Simulation summary

r2SCAN+rVV10 predicts that SnTe (tin monotelluride) in Pnma, No. 62 (at 3 GPa) has an electronic density of states near the Fermi level (within about 0.2 eV) of 0.038 states/eV per atom.
r²SCAN predicts that K2ScSi4O10F in I4/m, No. 87 has an elastic shear modulus of 41.7 GPa, a Young's modulus E of 106 GPa, a Poisson ratio of 0.27, a mass density of 2.68 g/cc, a bulk modulus of elasticity of 74.7 GPa and a universal anisotropy index A^U of 1.7.
r²SCAN gives FrAg(NO3)2 in C2/m an electron density-of-states effective mass of 7.0 m₀, a 300 K effective density of conduction-band states N_C of 4.6e+20 per cm³, an energy offset of the second conduction band from the first of 0.00 eV, a hole eff. mass of 8.7 m₀, a valence band DOS mass of 17 m₀ and an effective DOS N_v (T = 300 K) of 1.7e+21 per cm³.
r2SCAN+rVV10 predicts that C9H11Br2NO5 in P-1, No. 2 has a shortest H–O bond length of 0.98 angstrom, a shortest C–H bond length of 1.09 angstrom, a shortest O–N bond length of 1.21 angstrom, a shortest C–O bond length of 1.22 angstrom, a smallest carbon–carbon separation d_min of 1.51 angstrom and a shortest C–Br bond length of 1.97 angstrom.